Computed values

compound & space group & functional & result \\
\hline
monoclinic Rb6H4ClF & C2/m, No. 12 & PBEsol & elastic-constant Debye temperature TD 193.7 K \\
hexagonal ZnSc3C2 & P63/mmc, No. 194 & r²SCAN & normalized volume derivative of the magnetic moment, (V/M)(dM/dV) 5.63; bulk modulus −V(∂P/∂V) 74.1 GPa \\